Calculated properties

Ag4SiSe4 [Cm]
functional: r²SCAN
formation energy relative to the convex hull: 76 meV per atom
crystal binding energy relative to isolated atoms: 3.14 eV per atom
mass density: 6.27 g/cm^3

C12H12Br2N2Zn [P-1]
functional: r2SCAN+rVV10
formation energy relative to the convex hull: 161 meV per atom
crystal binding energy relative to isolated atoms: 4.80 eV per atom
mass density: 2.05 g/cm^3

Ca2(OH)2BrCl [P3m1, no. 156]
functional: r²SCAN
formation energy relative to the convex hull: 1 meV per atom
crystal binding energy relative to isolated atoms: 4.41 eV per atom
mass density: 2.87 g/cm^3

ZnTiSiO5 [Cc, no. 9]
functional: r²SCAN
formation energy relative to the convex hull: 52 meV per atom
crystal binding energy relative to isolated atoms: 5.88 eV per atom
mass density: 3.92 g/cm^3

layered perovskite K2SrTa2O7
functional: r²SCAN
formation energy relative to the convex hull: 0.0 meV per atom
crystal binding energy relative to isolated atoms: 6.28 eV per atom
mass density: 6.16 g/cm^3
DFT+SOC formation energy: -3.004 eV per atom

Cs4InCl5 [I4, no. 79]
functional: r2SCAN+rVV10
formation energy relative to the convex hull: 63 meV per atom
crystal binding energy relative to isolated atoms: 3.27 eV per atom
mass density: 3.55 g/cm^3

K2BaCeO4 [P2/m, no. 10]
functional: r²SCAN
formation energy relative to the convex hull: 28 meV per atom
crystal binding energy relative to isolated atoms: 5.03 eV per atom
mass density: 4.63 g/cm^3

Li3Co4O8 [R-3m]
functional: r2SCAN+U
formation energy relative to the convex hull: 18 meV per atom
mass density: 4.98 g/cm^3